Computed values

| formula | symmetry | theory | calculated energy difference ΔE (absorption onset minus band gap) [eV] | direct absorption onset at α = 10 μm⁻¹ [eV] | α_dir(589 nm) [per μm] | ideal PCE at 0.5 μm absorber thickness (direct transitions only) [%] |
|---|---|---|---|---|---|---|
| LaIn2PuTe4 | P2/m | r2SCAN+rVV10 shifted to the HSE06 gap | 0.27 | 2.15 | 9.0 | 16.5 |
| CsReCl4 | Ama2 | r2SCAN+rVV10 shifted to the HSE06 gap | 0.02 | 1.84 | 0.00 | 12.4 |